Simulation summary

DFT-r2SCAN gives Fe4CoAl2 (R-3m) a magnetisation μ0M of 1.50 T and a P(EF) of -32 %. DFT-r2SCAN predicts that GaIn3TeSe3 (R3m) has a mass per unit volume of 5.21 g/cm³, a formation energy ΔEcp relative to the most competing phases of 16 meV atom⁻¹ and a cohesive energy of 3.10 eV atom⁻¹. DFT-r2SCAN predicts that Zn2V6C (Immm) (on the lattice of V6Al2C) has a density of states N(E) averaged over approximately EF ± 0.2 eV of 0.599 states/eV per atom. DFT-HSE06 predicts that BeLiCsCl4 (P21/m) has a theoretical minimum direct energy gap of 6.83 eV and a theoretical band gap with SOC of 6.83 eV.